Task: estimate the r2SCAN+SOC result for Cs2SrZn2S4 (space group C2/m).
Answer: SOC-induced valence-band spin splitting 0.00 meV, VB spin-splitting coefficient α 0.00 eV Å, spin splitting of the conduction band 0.00 meV and k-linear conduction-band spin-splitting coefficient 0.00 eV Å

Q: What does r2SCAN+SOC give for SrCaGaGeN (space group P21/m)?
A: The SOC-induced valence-band spin splitting is 0.00 meV, the VB spin-splitting coefficient α is 0.00 eV Å, the spin splitting of the conduction band is 0.00 meV and the k-linear conduction-band spin-splitting coefficient is 0.00 eV Å.

Task: estimate the r2SCAN+SOC result for the bismuth titanium molybdenum oxide Bi$_6$Ti$_3$MoO$_{18}$ (space group P1).
Answer: SOC-induced valence-band spin splitting 9 meV, spin splitting of the conduction band 40 meV and k-linear conduction-band spin-splitting coefficient 0.14 eV Å

Q: What does r2SCAN+SOC give for the cesium silver gallium bromide CsAgGa$_2$Br$_8$ (space group P-3)?
A: The SOC-induced valence-band spin splitting is 0.00 meV, the VB spin-splitting coefficient α is 0.00 eV Å, the spin splitting of the conduction band is 0.00 meV and the k-linear conduction-band spin-splitting coefficient is 0.00 eV Å.

Task: estimate the r2SCAN+SOC result for RbSbOSe (space group Cc).
Answer: SOC-induced valence-band spin splitting 140 meV, spin splitting of the conduction band 0.00 meV and k-linear conduction-band spin-splitting coefficient 0.21 eV Å

Task: estimate the r2SCAN+SOC result for C$_{22}$H$_{24}$O$_2$ (space group P-1).
Answer: SOC-induced valence-band spin splitting 0.00 meV, VB spin-splitting coefficient α 0.00 eV Å, spin splitting of the conduction band 0.00 meV and k-linear conduction-band spin-splitting coefficient 0.00 eV Å

Task: estimate the r2SCAN+SOC result for ordered CuAlSe$_{0.5}$S$_{1.5}$ (space group C2).
Answer: SOC-induced valence-band spin splitting 0.00 meV and spin splitting of the conduction band 0.00 meV

Q: What does r2SCAN+SOC give for ordered SrTe$_{0.5}$S$_{0.5}$ (space group P6$_3$/mmc)?
A: The SOC-induced valence-band spin splitting is 0.00 meV, the VB spin-splitting coefficient α is 0.00 eV Å, the spin splitting of the conduction band is 0.00 meV and the k-linear conduction-band spin-splitting coefficient is 0.00 eV Å.

Task: estimate the r2SCAN+SOC result for Sr$_3$SbP (space group P2$_1$/c).
Answer: SOC-induced valence-band spin splitting 0.00 meV, VB spin-splitting coefficient α 0.00 eV Å, spin splitting of the conduction band 0.00 meV and k-linear conduction-band spin-splitting coefficient 0.00 eV Å

Q: What does r2SCAN+SOC give for the barium lead sulfide BaPb$_2$S$_3$ (space group Immm)?
A: The SOC-induced valence-band spin splitting is 0.00 meV, the VB spin-splitting coefficient α is 0.00 eV Å, the spin splitting of the conduction band is 0.00 meV and the k-linear conduction-band spin-splitting coefficient is 0.00 eV Å.

Task: estimate the r2SCAN+SOC result for the cadmium beryllium selenide CdBe$_2$Se$_3$ (space group Fdd2).
Answer: SOC-induced valence-band spin splitting 0.00 meV, VB spin-splitting coefficient α 0.10 eV Å and spin splitting of the conduction band 0.00 meV

Q: What does r2SCAN+SOC give for the potassium barium phosphide KBa$_2$P$_5$ (space group Cmc2$_1$)?
A: The SOC-induced valence-band spin splitting is 0.00 meV and the spin splitting of the conduction band is 4 meV.

Task: estimate the r2SCAN+SOC result for Ba2SrIn2O6 (space group I4/mmm).
Answer: SOC-induced valence-band spin splitting 0.00 meV, VB spin-splitting coefficient α 0.00 eV Å, spin splitting of the conduction band 0.00 meV and k-linear conduction-band spin-splitting coefficient 0.00 eV Å

Task: estimate the r2SCAN+SOC result for BiScO4 (space group Cmmm).
Answer: SOC-induced valence-band spin splitting 0.00 meV, VB spin-splitting coefficient α 0.00 eV Å, spin splitting of the conduction band 0.00 meV and k-linear conduction-band spin-splitting coefficient 0.00 eV Å

Task: estimate the r2SCAN+SOC result for Cs$_2$PoBr$_6$ (space group Fm-3m).
Answer: SOC-induced valence-band spin splitting 0.00 meV, VB spin-splitting coefficient α 0.00 eV Å, spin splitting of the conduction band 0.00 meV and k-linear conduction-band spin-splitting coefficient 0.00 eV Å

Task: estimate the r2SCAN+SOC result for Ca$_2$GeBr$_6$ (space group P-31m).
Answer: SOC-induced valence-band spin splitting 0.00 meV, VB spin-splitting coefficient α 0.00 eV Å, spin splitting of the conduction band 0.00 meV and k-linear conduction-band spin-splitting coefficient 0.00 eV Å

Q: What does r2SCAN+SOC give for the lithium magnesium gold oxide Li$_3$Mg$_2$AuO$_6$ (space group C2/m)?
A: The SOC-induced valence-band spin splitting is 0.00 meV, the VB spin-splitting coefficient α is 0.00 eV Å, the spin splitting of the conduction band is 0.00 meV and the k-linear conduction-band spin-splitting coefficient is 0.00 eV Å.

Task: estimate the r2SCAN+SOC result for AlSbO4 (space group Pnc2).
Answer: SOC-induced valence-band spin splitting 3 meV and spin splitting of the conduction band 0.00 meV

Task: estimate the r2SCAN+SOC result for Sr$_3$ScBi$_3$ intermetallic (space group C2/m).
Answer: SOC-induced valence-band spin splitting 0.00 meV, VB spin-splitting coefficient α 0.00 eV Å, spin splitting of the conduction band 0.00 meV and k-linear conduction-band spin-splitting coefficient 0.00 eV Å

Q: What does r2SCAN+SOC give for the francium yttrium fluoride FrY$_2$F$_7$ (space group Cmmm)?
A: The SOC-induced valence-band spin splitting is 0.00 meV, the VB spin-splitting coefficient α is 0.00 eV Å, the spin splitting of the conduction band is 0.00 meV and the k-linear conduction-band spin-splitting coefficient is 0.00 eV Å.

Q: What does r2SCAN+SOC give for ordered Hf$_{0.25}$Zr$_{0.75}$S$_2$ (space group R-3m)?
A: The SOC-induced valence-band spin splitting is 0.00 meV, the VB spin-splitting coefficient α is 0.00 eV Å, the spin splitting of the conduction band is 0.00 meV and the k-linear conduction-band spin-splitting coefficient is 0.00 eV Å.

Task: estimate the r2SCAN+SOC result for LiAg2IBr6 (space group P1).
Answer: SOC-induced valence-band spin splitting 45 meV and spin splitting of the conduction band 55 meV

Q: What does r2SCAN+SOC give for the barium lead zirconium oxide Ba$_4$PbZr$_3$O$_{12}$ (space group Im-3m)?
A: The SOC-induced valence-band spin splitting is 0.00 meV, the VB spin-splitting coefficient α is 0.00 eV Å, the spin splitting of the conduction band is 0.00 meV and the k-linear conduction-band spin-splitting coefficient is 0.00 eV Å.

Q: What does r2SCAN+SOC give for C$_6$H$_4$MoN$_6$O$_8$Zn$_2$ (space group I-42m)?
A: The SOC-induced valence-band spin splitting is 0.00 meV and the spin splitting of the conduction band is 0.00 meV.

Task: estimate the r2SCAN+SOC result for Ca4BiI5 (space group C2/m).
Answer: SOC-induced valence-band spin splitting 0.00 meV, VB spin-splitting coefficient α 0.00 eV Å, spin splitting of the conduction band 0.00 meV and k-linear conduction-band spin-splitting coefficient 0.00 eV Å

Task: estimate the r2SCAN+SOC result for the barium scandium fluoride BaSc$_2$F$_8$ (space group C2/m).
Answer: SOC-induced valence-band spin splitting 0.00 meV, VB spin-splitting coefficient α 0.00 eV Å, spin splitting of the conduction band 0.00 meV and k-linear conduction-band spin-splitting coefficient 0.00 eV Å

Q: What does r2SCAN+SOC give for Cs$_2$GeO$_3$ (space group P2$_1$/c)?
A: The SOC-induced valence-band spin splitting is 0.00 meV, the VB spin-splitting coefficient α is 0.00 eV Å, the spin splitting of the conduction band is 0.00 meV and the k-linear conduction-band spin-splitting coefficient is 0.00 eV Å.

Task: estimate the r2SCAN+SOC result for C$_{13}$H$_{10}$N$_4$O (space group P-1).
Answer: SOC-induced valence-band spin splitting 0.00 meV, VB spin-splitting coefficient α 0.00 eV Å, spin splitting of the conduction band 0.00 meV and k-linear conduction-band spin-splitting coefficient 0.00 eV Å

Q: What does r2SCAN+SOC give for CaScAlSiO$_6$ (space group P2$_1$/c)?
A: The SOC-induced valence-band spin splitting is 0.00 meV, the VB spin-splitting coefficient α is 0.00 eV Å, the spin splitting of the conduction band is 0.00 meV and the k-linear conduction-band spin-splitting coefficient is 0.00 eV Å.

Q: What does r2SCAN+SOC give for BiSbCl (space group C2/m)?
A: The SOC-induced valence-band spin splitting is 0.00 meV, the VB spin-splitting coefficient α is 0.00 eV Å, the spin splitting of the conduction band is 0.00 meV and the k-linear conduction-band spin-splitting coefficient is 0.00 eV Å.

Q: What does r2SCAN+SOC give for Tl2CaMgCl6 (space group C2/m)?
A: The SOC-induced valence-band spin splitting is 0.00 meV, the VB spin-splitting coefficient α is 0.00 eV Å, the spin splitting of the conduction band is 0.00 meV and the k-linear conduction-band spin-splitting coefficient is 0.00 eV Å.

Q: What does r2SCAN+SOC give for NH$_4$VO$_3$ (space group Pbcm)?
A: The SOC-induced valence-band spin splitting is 0.00 meV, the VB spin-splitting coefficient α is 0.00 eV Å, the spin splitting of the conduction band is 0.00 meV and the k-linear conduction-band spin-splitting coefficient is 0.00 eV Å.